1. P$_{2}$Te (C2/m): r2SCAN+rVV10 Im ε$_{inter}$ at ħω = 3 eV 11, Im ε$_{inter}$ at ħω = 5 eV 14
2. BaTb$_{2}$S$_{4}$ (Pnma), La$_\text{Ba}$ defect, Δμ at the growth limit of lowest defect ΔH$_{f}$: r2SCAN+rVV10 with HSE06 band edges defect formation energy at the valence band maximum (q = +1) -2.22 eV, defect formation energy at the valence band maximum (q = 0) 0.33 eV
3. CaZnAgIn (F-43m): DFT-PBEsol bulk modulus B 59 GPa
4. La$_{2}$AuSi$_{2}$ (C2/m): DFT (r2SCAN) average QTAIM charge of La 1.43 e, average QTAIM charge of Au -1.36 e, average QTAIM charge of Si -0.75 e